Computed values

Compound	Symmetry	System	Theory	Remark	Result
Ru5Ga6	Immm	-	DFT-r2SCAN	-	permittivity at 633 nm (ε1) -5.2; permittivity at 633 nm (ε2) 19
ordered Ba1.5Ca0.5Ge	Ibam	holes in the valence band	r2SCAN with spin–orbit coupling	The undoped crystal's own electrons and holes change the coefficient by 10 μV/K or more up to 10¹⁸ per cm³ at 300 K, up to 10¹⁹ at 600 K and up to 10²⁰ at 900 K, and the second set's often at heavier doping and lower temperature too. Those values, of which some even have their sign reversed, hang on the gap, and on giving electrons and holes the same relaxation time. r2SCAN usually makes a gap too narrow. HSE06 gives these bands a gap of 0.33 eV	highest power factor over relaxation time (300 K) 6.1 ×10¹⁰ W/(m K² s); highest power factor over relaxation time (600 K) 16 ×10¹⁰ W/(m K² s); highest power factor over relaxation time (900 K) 23 ×10¹⁰ W/(m K² s)
2H-MoS2	P6_3/mmc	N_i defect	r2SCAN+rVV10 with HSE06 band edges	-	unpaired electrons (charge 0) 1; unpaired electrons (charge -1) 0.00
YZrW4	F-43m	-	DFT-r2SCAN	-	formation energy 0.06 eV/atom
PbOsF7	P-1	-	r2SCAN+rVV10	-	sizes of spin moments (with spin-orbit coupling, Os) 1.35 μB
Ag2Nb2S5	C2/m	-	r2SCAN+rVV10	-	density 5.33 g/cm³; energy above competing phases 36 meV/atom; cohesive energy 4.76 eV/atom; states at Fermi level 0.03 per eV per atom
IrCu11	P-62m	+3% biaxial strain in the (11-20) plane, other dimensions held	DFT-PBEsol	-	density of states within about 0.4 eV of the Fermi level 0.446 states/eV per atom; energy relative to the unstrained cell 22.25 meV/atom; mean in-plane stress, positive in tension 9.919 GPa
Ba3Sn2	P4_32_12	Sb_Sn defect, in the growth that favours it most	r2SCAN with HSE06 band edges	further charges may be stable	formation energy with Fermi level in mid gap 0.53 eV
Hf3Au4Al2	C2/m	-	DFT-r2SCAN	-	states at the Fermi level 0.53 per eV per atom
C12H12CaN2O8	P2_1/c	-	r2SCAN+rVV10	-	elastic constant (C11) 27.5 GPa; elastic constant (C12) 9.2 GPa; elastic constant (C13) 17.0 GPa; elastic constant (C22) 53.8 GPa; elastic constant (C23) 20.4 GPa; elastic constant (C33) 36.1 GPa
VCrFe14	Cmmm	-	r2SCAN with spin–orbit coupling	-	orbital moments (spins along a, V) -0.025 μB; orbital moments (spins along c, V) -0.024 μB
Ba3Tb2IrO9	P-3m1	-	DFT-r2SCAN	-	mean electron effective mass 2.40 m_e